Q: What does N12 give for orthorhombic AuInSTe [I212121, #24]?
A: The volume of the conventional unit cell is 448.5 Å³, the number of formula units Z is 4 and the volume per atom is 28.03 Å³.

Q: What does DFT (PBEsol) give for Sc2InAlN4 [P3m1]?
A: The volume of the conventional unit cell (8 atoms) is 107.9 Å³.

Task: estimate the HSE06 hybrid DFT result for tetragonal Rb2SBr4 [I4/mmm, #139].
Answer: volume of the conventional unit cell 547.1 Å³, number of formula units Z 2 and volume per atom 39.08 Å³

Task: estimate the PET-OMat-S (machine-learned potential) result for MoPt2-type WPt2.
Answer: volume of the conventional unit cell 92.77 Å³, number of formula units Z 2 and volume per atom 15.46 Å³

Task: estimate the r2SCAN meta-GGA result for Ti5Ta [P-62m].
Answer: volume of the conventional unit cell (Z = 1) 104.9 Å³

Task: estimate the mBEEF result for cubic CdAu2Sn [Fm-3m, #225].
Answer: volume of the conventional unit cell 320.3 Å³, number of atoms in the cell 16 and volume per atom 20.02 Å³

Q: What does vdW-DF give for tetragonal ScIr2Ga2 [I4/mmm, #139]?
A: The volume of the conventional unit cell is 181.7 Å³ and the number of atoms in the cell is 10.

Task: estimate the r2SCAN+U result for Sc11W12SbO48 [P2/m].
Answer: volume of the conventional unit cell 850.3 Å³, number of atoms in the cell 72 and volume per atom 11.81 Å³

Task: estimate the HSE06 hybrid DFT result for tetragonal InOsO4 [I41md, #109].
Answer: volume of the conventional unit cell (Z = 4) 282.5 Å³

Task: estimate the r2SCAN meta-GGA result for orthorhombic TiOsGe [Ima2, #46].
Answer: volume of the conventional unit cell (36 atoms) 538.6 Å³

Q: What does r2SCAN+rVV10 give for orthorhombic WTeS [Pnnm, #58]?
A: The volume of the conventional unit cell (Z = 4) is 261.5 Å³.

Q: What does EAM (force field) give for PdAu [R-3m]?
A: The volume of the conventional unit cell (hexagonal axes) is 95.06 Å³ and the number of atoms in the cell is 6.

Task: estimate the r2SCAN meta-GGA result for tetragonal AcMg2Ga2 [P4/mmm, #123].
Answer: volume of the conventional unit cell 122.0 Å³ and number of formula units Z 1

Task: estimate the DFT (PBE) result for hexagonal Sc2Pb [P63/mmc, #194].
Answer: volume of the conventional unit cell (6 atoms) 142.0 Å³

Q: What does r2SCAN+U give for rhombohedral ScZr2V2F15 [R3c, #161]?
A: The volume of the conventional unit cell (hexagonal axes) is 1954 Å³, the number of atoms in the cell is 120 and the volume per atom is 16.28 Å³.

Task: estimate the DFT (PBEsol) result for Sc2AlGaW2O12 [P-3].
Answer: volume of the conventional unit cell 190.0 Å³ and number of formula units Z 1

Q: What does r2SCAN meta-GGA give for trigonal Sc39N34 [P-3m1, #164]?
A: The volume of the conventional unit cell (73 atoms) is 898.6 Å³.

Q: What does r2SCAN meta-GGA give for monoclinic BaNaAuF6 [C2, #5]?
A: The volume of the conventional unit cell (18 atoms) is 308.0 Å³.

Q: What does DFT (PBE) give for tetragonal ScZnTlC2 [P-4m2, #115]?
A: The volume of the conventional unit cell is 86.90 Å³ and the number of formula units Z is 1.

Task: estimate the DFT (PBEsol) result for monoclinic LaYRu2CSi2 [Cm, #8].
Answer: volume of the conventional unit cell 242.7 Å³ and number of formula units Z 2

Task: estimate the DFT (PBEsol) result for AgGaCl3Br [P1].
Answer: volume of the conventional unit cell (6 atoms) 175.6 Å³

Q: What does r2SCAN meta-GGA give for tetragonal IrGaO4 [I41md, #109]?
A: The volume of the conventional unit cell is 246.5 Å³ and the number of formula units Z is 4.

Q: What does MACE-MPA-0 (machine-learned potential) give for D03 TaW3?
A: The volume of the conventional unit cell is 264.4 Å³, the number of formula units Z is 4 and the volume per atom is 16.52 Å³.

Q: What does r2SCAN meta-GGA give for hexagonal EuGaBO4 [P63, #173]?
A: The volume of the conventional unit cell is 168.4 Å³, the number of formula units Z is 2 and the volume per atom is 12.03 Å³.